Formula  Symmetry  Case  Functional  Result
triclinic C6H7ClINO4  #2  -  r2SCAN+rVV10  modulus of the iodine nuclear quadrupole coupling e²Qq/h 1831 MHz; highest pure quadrupole resonance frequency of iodine 548 MHz; electric field gradient Vzz at Cl 1.34 ×10²¹ V/m²; (Vxx − Vyy)/Vzz at the Cl site 0.74; modulus of the chlorine nuclear quadrupole coupling e²Qq/h 2.64 MHz; highest pure quadrupole resonance frequency of chlorine 1.44 MHz
(10-10) hexagonal Y3CoAlS7 surface  #173  outermost layer S, subsurface S and Y  r2SCAN meta-GGA  change in distance of the outermost S atoms from the slab midplane on relaxation -0.27 Å